DFT (r2SCAN) gives rhombohedral PaBi (R-3m) a volume of the conventional unit cell (hexagonal axes) of 192.9 Å³ and a number of formula units Z of 3.